| compound | space group | system | functional | remark | minimum stable charge [e] |
|---|---|---|---|---|---|
| Ga1 In1 O4 Zn1 | P2/m | Sn$_{\mathrm{In}}$–V$_{\mathrm{Zn}}$ pair, ordered alloy structure | HSE06 | Sn_In–v_Zn can rearrange into a lower defect; shallow levels aren't counted | -1 |
| β-Si3N4 | P63/m | C on Si's site next to Ge on Si's site | HSE06 | the host may rearrange around C_Si–Ge_Si(-4); some electrons of C_Si–Ge_Si(-4) may be the host's own; C_Si–Ge_Si(-4) may not be converged; shallow levels aren't counted | -4 |
| Hf1 O4 Zr1 | Pc | V$_{\mathrm{Zr}}$–H$_{\mathrm{i}}$ pair, ordered alloy structure | HSE06 | v_Zr–H_i(-5) may not be converged; shallow levels aren't counted | -5 |
| CaF2 | Fm-3m | Ca vacancy | HSE06 | shallow levels aren't counted | -2 |
| Cd1 Te1 | - | P$_{\mathrm{Te}}$ center | HSE06 | shallow levels aren't counted | -1 |